First-principles data

Calculations on O8PaScTi2 (I-4, #82) with DFT-r2SCAN yield a unit-cell volume of 270.5 Å³ and a number of formula units Z of 2.

Calculations on HfIrK2O6 (Fmmm, #69) with DFT-r2SCAN yield a cell volume V of 551.6 Å³, a number of formula units Z of 4 and a volume per atom of 13.79 Å³.